Simulation summary

With DFT (r2SCAN), we obtain for VSn2 on AlAs(110) an interface energy of 0.98 J/m².
Calculations on TaCl₃ (C2/m, no. 12) with r²SCAN+D3 yield a net magnetic moment of 0.0 μB/atom.
Calculations on RbTiF₄ (P4/mbm, no. 127) with r²SCAN+U shifted to the HSE06 gap yield an onset of direct absorption at 1 per μm of 5.31 eV, a calculated onset above band gap of 1.87 eV, an onset of direct absorption at 10 per μm of 5.46 eV, a direct absorption at 589 nm of 0.00 per μm and an efficiency of an ideal solar cell 0.5 μm thick by direct absorption of 0.0 %.
With PET-OMAD-S (machine-learned potential), we obtain for the (100) surface plane of ordered In₀.₈Ga₀.₂Te₀.₈Se₀.₂ (Imm2, no. 44) (6.4 Å thick) a surface energy of 0.4 J/m2.
With r²SCAN+rVV10, we obtain for Cmc21 Si2N2O(010) on Fm-3m Ni(111) (remark: this method missed its lab check) a static permittivity of the film's bulk crystal along the normal of 6.12 and an electronic permittivity of the film's bulk crystal along the normal of 3.27.
With DFT (r2SCAN), we obtain for TlCuF5 (C2/c) a mean electron effective mass of 9.90 m_e.
Calculations on Pt₈Al₂Si (C2/m, no. 12) with DFT (r2SCAN) (remark: metallic, and in good metals electrons carry most of the heat) yield a bulk over shear modulus of 3.60, a longitudinal sound speed of 4.19 km/s, a transverse sound speed of 1.89 km/s, a mean sound speed of 2.13 km/s, a Debye temperature of 256 K and a minimum lattice thermal conductivity of 0.72 W/(m K).
With r²SCAN+rVV10, we obtain for the 121Sb nuclear gamma resonance (NGR) spectrum of K₁₁Cd₂Sb₅ (P1̄, no. 2) a mean isomer shift against InSb of 0.89 mm/s.
With DFT (r2SCAN), we obtain for ZrCuSn (P6₃/mmc, no. 194) a formation energy of -0.4 eV/atom.
Calculations on Cl substituting for O (ClO) in ringwoodite (Mg₂SiO₄) with r²SCAN with HSE06 band edges yield a unpaired electrons (charge +1) of 0.00, a unpaired electrons (charge 0) of 1 and a unpaired electrons (charge -1) of 0.00.
With r²SCAN with HSE06 band edges, we obtain for Zn vacancy in ZnGa4As4S (R3m) (in the growth that favours it most) a formation energy with Fermi level at valence band top (charge 0) of 1.63 eV, a formation energy with Fermi level at valence band top (charge -1) of 1.66 eV and a formation energy with Fermi level at valence band top (charge -2) of 1.81 eV.
Calculations on Fr₂RbBr₃ (P3̄m1, no. 164) with r²SCAN+rVV10 yield a field gradient Vzz (Fr) of -6.16 ×10²¹ V/m², a field gradient's asymmetry (Fr) of 0.00, a field gradient Vzz (Rb) of 1.59 ×10²¹ V/m², a field gradient's asymmetry (Rb) of 0.00, a quadrupole coupling size (Rb) of 5.12 MHz and a highest NQR line (Rb) of 2.56 MHz.
With HSE06 + SOC, we obtain for SrMg₂BiSb (P3m1, no. 156) a undoped conductivity over relaxation time (600 K) of 0.0015 ×10¹⁸ per Ω m s and a undoped conductivity over relaxation time (900 K) of 0.046 ×10¹⁸ per Ω m s.
Calculations on Nb₃Fe₈Ir (R3m, no. 160) with DFT (r2SCAN) yield a states at Fermi level with spin-orbit coupling of 0.96 per eV per atom and a cohesive energy with spin-orbit coupling of 5.27 eV/atom.
Calculations on Ti2Pt3Cu4 (C2/m) with DFT (r2SCAN) yield a mean Bader charge (Ti) of 1.58 e, a mean Bader charge (Pt) of -1.01 e and a mean Bader charge (Cu) of -0.03 e.
With r²SCAN shifted to the HSE06 gap + SOC, we obtain for SnAs₄Te₇ (P3̄m1, no. 164) a refractive index at long wavelengths of 8.03, an electronic permittivity of 64.5, a refractive index at 589 nm of 4.31, a birefringence at long wavelengths of 1.048, a birefringence at 589 nm of 0.896 and an onset of direct absorption at 1 per μm of 0.33 eV.
With DD-RSH-CAM, we obtain for In on Cd's site in Cd3BeS4 (P-43m) (remark: further charges may be stable) a transition level above valence band (+1/-1) of 3.24 eV and a transition level below conduction band (+1/-1) of 0.05 eV.
With r²SCAN+rVV10, we obtain for TlYOSe (P4/nmm, no. 129) a nearest neighbours (Y–O) of 2.21 Å and a nearest neighbours (Tl–Se) of 3.19 Å.
With hybrid DFT (HSE06), we obtain for C substituting for N (CN) in CdGeN₂ (I4̄2d, no. 122) a transition level above valence band (+3/+2) of 0.18 eV, a transition level below conduction band (+3/+2) of 1.84 eV, a transition level above valence band (0/-1) of 1.39 eV and a transition level below conduction band (0/-1) of 0.63 eV.
Calculations on Na3Ca4(PO4)3(TeO3) (P63) with r²SCAN shifted to the HSE06 gap yield a refractive index at long wavelengths of 1.67, an electronic permittivity of 2.79, a refractive index at 589 nm of 1.69, a birefringence at long wavelengths of 0.034, a birefringence at 589 nm of 0.038 and a Abbe number of 53.
With r²SCAN+rVV10, we obtain for CsNaSn2I6 (R3) a mean Bader basin volume (Cs) of 42.7 Å³, a mean Bader basin volume (Na) of 11.2 Å³, a mean Bader basin volume (Sn) of 25.3 Å³ and a mean Bader basin volume (I) of 54.5 Å³.
Calculations on TaZn₂Ga₄ (I4/mmm, no. 139) with r²SCAN+SOC yield a density of states within about 0.4 eV of the Fermi level of 0.342 states/eV per atom.
Calculations on C_Ge or C_Si at the Si₀.₅Ge₀.₅/Si(111) interface (1.95×10¹⁴/cm²) with hybrid DFT (HSE06) (remark: the alloy is an ordered stand-in) yield a segregation energy (from the interior of Si) of -0.09 eV, a segregation energy (from the interior of Si0.5Ge0.5) of -0.12 eV, a partition energy (inside Si0.5Ge0.5 less inside Si) of 0.03 eV and a shift of the band offsets (Si0.5Ge0.5 less Si) of -0.08 eV.
Calculations on AgHg₂GaSeS₃ (Cm, no. 8) with DFT (r2SCAN) yield a formation energy of -0.4 eV/atom.